DFT results

r2SCAN meta-GGA predicts that ScIrGe in Pnma has a total DOS at the Fermi energy calculated with SOC of 0.23 per eV per atom.

r2SCAN meta-GGA gives MnGa2S2Se2 in P1 a lowest zone-centre optic mode frequency (negative when imaginary) of 85.87 1/cm.

r2SCAN meta-GGA gives the (210) surface of B2 HfCo in Pm-3m a work function Φ of 3.84 eV.

r2SCAN meta-GGA predicts that K$_2$Zr(NH$_2$)$_6$ in R-3c has an incompressibility of 24 GPa.